r2SCAN predicts that Cu3ZnGa3 [P4mm] has a unit cell volume of 97.16 Å³ and a number of atoms in the cell of 7.
SevenNet-l3i5 (machine-learned potential) predicts that Ti3TaN [Pm-3m] has a unit cell volume of 72.88 Å³, a number of formula units Z of 1 and a volume per atom of 14.58 Å³.